Computed values

| Crystal | Symmetry | Method | Result | experimental value |
|---|---|---|---|---|
| LuPb4Sb3O13 | R3m | r2SCAN | energy above the hull (EAH) 0.0 meV per atom; cohesive energy Ec 4.68 eV per atom; ρ 8.62 g cm⁻³; ΔEf with SOC -1.744 eV per atom | - |
| Tl2KCsBr4 | P2/m | r²SCAN+rVV10 | energy above the hull (EAH) 46 meV per atom; cohesive energy Ec 2.98 eV per atom; ρ 4.84 g cm⁻³; ΔEf with SOC -1.396 eV per atom | - |
| Fe4SrBaO8 | Imm2 | r²SCAN+U | energy above the hull (EAH) 0.0 meV per atom; ρ 4.56 g cm⁻³ | - |
| NASICON-type Na3Fe2P3O12 | C2/c | r²SCAN+U | energy above the hull (EAH) 0.0 meV per atom; ρ 3.25 g cm⁻³ | - |
| NaCs2SbCl6 double perovskite | Fm-3m | r²SCAN+rVV10 | energy above the hull (EAH) 0.0 meV per atom; cohesive energy Ec 3.20 eV per atom; ρ 3.40 g cm⁻³; ΔEf with SOC -1.864 eV per atom | - |
| Pu2Tl3KSe6 | C2/m | r²SCAN+rVV10 | energy above the hull (EAH) 49 meV per atom; cohesive energy Ec 3.79 eV per atom; ρ 7.42 g cm⁻³; ΔEf with SOC -1.133 eV per atom | - |
| Ag2WS4 | P-42m | r²SCAN+rVV10 | energy above the hull (EAH) 128 meV per atom; cohesive energy Ec 4.19 eV per atom; ρ 4.83 g cm⁻³; ΔEf with SOC -0.313 eV per atom | - |
| NiGa2SnO6 | R3 | r²SCAN+U | energy above the hull (EAH) 76 meV per atom; ρ 6.61 g cm⁻³; ΔEf with SOC -1.877 eV per atom | - |
| V2Sr3H2O5 | Immm | r2SCAN | energy above the hull (EAH) 0.0 meV per atom; cohesive energy Ec 5.21 eV per atom; ρ 5.04 g cm⁻³ | - |
| Sr3OS2 | C2/c | r2SCAN | energy above the hull (EAH) 114 meV per atom; cohesive energy Ec 4.88 eV per atom; ρ 3.90 g cm⁻³ | - |
| Na2K4AsP | P-6m2 | r²SCAN+rVV10 | energy above the hull (EAH) 1 meV per atom; cohesive energy Ec 2.04 eV per atom; ρ 2.08 g cm⁻³ | - |
| Pu3BiRb4Se8 | R-3m | r²SCAN+rVV10 | energy above the hull (EAH) 0.0 meV per atom; cohesive energy Ec 4.02 eV per atom; ρ 6.27 g cm⁻³; ΔEf with SOC -1.567 eV per atom | - |
| CsAlS3 | Cc | r²SCAN+rVV10 | energy above the hull (EAH) 30 meV per atom; cohesive energy Ec 3.97 eV per atom; ρ 2.97 g cm⁻³ | - |
| In2TeS5 | P1 | r²SCAN+rVV10 | energy above the hull (EAH) 114 meV per atom; cohesive energy Ec 3.27 eV per atom; ρ 3.89 g cm⁻³; ΔEf with SOC -0.364 eV per atom | - |
| C12H12HgI2N2 | P-1 | r²SCAN+rVV10 | energy above the hull (EAH) 178 meV per atom; cohesive energy Ec 4.69 eV per atom; ρ 2.97 g cm⁻³; ΔEf with SOC -0.072 eV per atom | - |
| CoK2RbH6 | Fm-3m | r2SCAN | energy above the hull (EAH) 18 meV per atom; cohesive energy Ec 2.39 eV per atom; ρ 2.65 g cm⁻³ | - |
| PdNiTl2Cl6 | Fm-3m | r²SCAN+U | energy above the hull (EAH) 59 meV per atom; ρ 5.54 g cm⁻³; ΔEf with SOC -0.910 eV per atom | - |
| Ir2Ba5O9 | P321 | r2SCAN | energy above the hull (EAH) 0.0 meV per atom; cohesive energy Ec 5.35 eV per atom; ρ 7.60 g cm⁻³; ΔEf with SOC -2.243 eV per atom | - |
| SrSiTeO6 | P-31c | r2SCAN | energy above the hull (EAH) 8 meV per atom; cohesive energy Ec 5.17 eV per atom; ρ 4.88 g cm⁻³; ΔEf with SOC -2.299 eV per atom | - |
| Sr2SeCl2 | R-3m | r²SCAN+rVV10 | energy above the hull (EAH) 67 meV per atom; cohesive energy Ec 4.49 eV per atom; ρ 3.49 g cm⁻³ | - |
| C6H5O2N | P-1 | r²SCAN+rVV10 | energy above the hull (EAH) 211 meV per atom; cohesive energy Ec 5.20 eV per atom; ρ 1.61 g cm⁻³ | - |
| C8H24AsGaSi2 | P-1 | r²SCAN+rVV10 | energy above the hull (EAH) 69 meV per atom; cohesive energy Ec 3.91 eV per atom; ρ 1.50 g cm⁻³ | - |
| 2H-silver ferrite | - | r²SCAN+U | energy above the hull (EAH) 0.0 meV per atom; ρ 6.51 g cm⁻³ | AgFeO2 (delafossite, R-3m): density = 6.39 g/cm³ (single crystal, Berman balance in toluene) |
| C21H14BrNO | P-1 | r²SCAN+rVV10 | energy above the hull (EAH) 256 meV per atom; cohesive energy Ec 5.35 eV per atom; ρ 1.63 g cm⁻³ | - |
| SrCa7Mn5Ti3O22 | P1 | r²SCAN+U | energy above the hull (EAH) 94 meV per atom; ρ 4.22 g cm⁻³ | - |
| BiCm3Ru4O14 | C2 | r2SCAN | energy above the hull (EAH) 10 meV per atom; cohesive energy Ec 5.59 eV per atom; ρ 9.47 g cm⁻³; total moment μ_tot 0.00 μB per formula unit; ΔEf with SOC -1.987 eV per atom | - |
| U3Cs2Po2O14 | P-1 | r2SCAN | energy above the hull (EAH) 20 meV per atom; cohesive energy Ec 5.46 eV per atom; ρ 6.71 g cm⁻³; ΔEf with SOC -2.482 eV per atom | - |
| C14H10F3NO | P-1 | r²SCAN+rVV10 | energy above the hull (EAH) 246 meV per atom; cohesive energy Ec 5.22 eV per atom; ρ 1.65 g cm⁻³ | - |
| ULiIBr4 | C2/m | r²SCAN+U | energy above the hull (EAH) 45 meV per atom; ρ 3.93 g cm⁻³ | - |
| β-mercury peroxide | - | r²SCAN+rVV10 | energy above the hull (EAH) 302 meV per atom; cohesive energy Ec 2.17 eV per atom; ρ 8.86 g cm⁻³; ΔEf with SOC -0.014 eV per atom | - |
| C19H14BrNO5 | P21 | r²SCAN+rVV10 | energy above the hull (EAH) 335 meV per atom; cohesive energy Ec 5.15 eV per atom; ρ 1.70 g cm⁻³ | - |
| Ca2O2F2 | C2/m | r2SCAN | energy above the hull (EAH) 5 meV per atom; cohesive energy Ec 5.13 eV per atom; ρ 3.18 g cm⁻³ | - |